First-principles data

According to optB88-vdW, TaSeS (space group P3m1) has an interlayer sliding barrier of 2.47 meV/Å^2 and a sliding barrier ΔE_slide (larger value if there are two inequivalent gaps) of 2.47 meV/Å^2.
At the r2SCAN+D4 level, monoclinic Sb1 Sc1 Se3 (space group P21/m, no. 11) shows an interlayer sliding barrier of 1.40 meV/Å^2 and a sliding barrier ΔE_slide (larger value if there are two inequivalent gaps) of 1.40 meV/Å^2.